First-principles data

Formula & Space group & Functional & Remark & Excess enthalpy over a mechanical mixture of F-43m YNiBi and F-43m ScNiBi [meV atom⁻¹] \\
\hline
YScNi2Bi2 & P-4m2 & HSE06 & doubtful: it includes the strain energy of another functional's geometry & 14.40 \\